Simulation summary

r²SCAN+rVV10 run on hexagonal Ru(0001)/tetragonal WSi2(001) interface finished: work of separation = 4.89 J/m², shortest distance across = 2.30 Å, contact potential = 0.55 eV